Q: What does r²SCAN+U, scaled to measurement give for Ca2ZrO4 in Pbca?
A: The Mn²⁺ emission energy (r2SCAN+U) is 2.02 eV.